[r²SCAN+rVV10] (101)-oriented W3MoCr2 surface (space group P4/mmm), 11.6 Å thick film (remark: doubtful: a missing or small moment may come from starting with too little spin, or none): surface energy = 4.11 J/m²
[r²SCAN+rVV10] CaNpBr6 (space group C2/m): electron effective mass = 9.10 electron masses
[r2SCAN meta-GGA] (100)-oriented Sr6HfO8 surface (space group Fm-3m), O-terminated, with Sr4O2 beneath and, on the other side, Sr2HfO4-terminated, with O beneath: mean surface energy = 0.66 J/m², filled surface states above valence top = 0.41 eV, empty surface states below conduction bottom = 0.76 eV, mean tensile surface stress averaged over directions = 1.1 N/m
[r²SCAN+U] AcZnPuO6 (space group P312): other spins edge below the valence band top = 0.01 eV, other spins edge above the conduction band bottom = 0.24 eV
[HSE06 hybrid DFT] La5LuO9 (space group P3m1), neutral O vacancy (site 7 of 9), 45-atom cell, from the pure elements (remark: doubtful: it includes the strain energy of another functional's geometry): formation energy = 6.71 eV
[r²SCAN+rVV10] PdAu2Bi4 (space group C2/m): calculated band gap with spin-orbit coupling = 0.00 eV
[r2SCAN meta-GGA] SrZnIn (space group P-6m2): unscreened plasma energy of free electrons = 4.70 eV, least unscreened plasma energy over polarisations = 3.61 eV, lowest plasmon = 10.83 eV, plasmonic quality −ε1/ε2 at 633 nm = 0.69, sunlight absorbed by an opaque piece = 38 %, daylight through a 10 nm film = 42 %
[strained cells' levels (r²SCAN, without spin-orbit coupling)] SnGeTe2 (space group R3m), temperature: 300, bands: hse06, carriers: holes, doping: 19: holes' deformation potential = 3.2 eV